Computed values

Task: estimate the r2SCAN+rVV10 result for Sc2GeSe4 (space group C2/m).
Answer: ρ 4.71 g/cm³, energy relative to competing phases 74 meV/atom and cohesive energy of the solid 4.73 eV per atom

Task: estimate the r²SCAN result for K3NaBe2F8 (space group P-3m1).
Answer: ρ 2.68 g/cm³, energy relative to competing phases -3 meV/atom and cohesive energy of the solid 4.61 eV per atom

Q: What does r2SCAN+rVV10 give for Sc2SeS2 (space group Immm)?
A: The ρ is 3.44 g/cm³, the energy relative to competing phases is 16 meV/atom and the cohesive energy of the solid is 5.58 eV per atom.

Task: estimate the r²SCAN result for half-Heusler TbNiSb (space group F-43m).
Answer: ρ 8.88 g/cm³ and energy relative to competing phases -76 meV/atom

Q: What does r2SCAN+U give for MgNi2Mn3O8 (space group P2/m)?
A: The ρ is 4.88 g/cm³.

Q: What does r²SCAN give for PbSb2O6-type CaSb2O6 (space group P-31m)?
A: The ρ is 5.23 g/cm³, the energy relative to competing phases is -78 meV/atom and the cohesive energy of the solid is 4.76 eV per atom.

Q: What does r²SCAN give for Ti2CrSn4 (space group C2/m)?
A: The ρ is 6.55 g/cm³, the energy relative to competing phases is 114 meV/atom, the cohesive energy of the solid is 3.80 eV per atom and the N(EF) is 0.42 per eV per atom.

Task: estimate the r²SCAN result for Ti2NbMo (space group F-43m).
Answer: ρ 7.00 g/cm³

Task: estimate the r2SCAN+rVV10 result for Rb3Se2S (space group P-62m).
Answer: ρ 3.37 g/cm³, energy relative to competing phases 8 meV/atom and cohesive energy of the solid 2.93 eV per atom

Q: What does r²SCAN give for CoPt3 (space group Pm-3m) (-0.75% uniaxial strain along [110])?
A: The ρ is 18.59 g/cm³, the average nearest-neighbor distance is 2.718 Å, the minimum first-shell coordination distance d_min of Co is 2.718 Å, the largest Co–ligand distance in the first coordination shell is 2.734 Å and the mean transverse strain ε_trans is 0.156 %.

Task: estimate the r²SCAN result for YPdIn (space group P-62m).
Answer: ρ 7.89 g/cm³, energy relative to competing phases -44 meV/atom, cohesive energy of the solid 4.44 eV per atom and N(EF) 0.76 per eV per atom

Task: estimate the r²SCAN result for NbNi (space group Pnma) (treated as non-magnetic).
Answer: ρ 8.72 g/cm³, cohesive energy of the solid 5.67 eV per atom and N(EF) 0.752 per eV per atom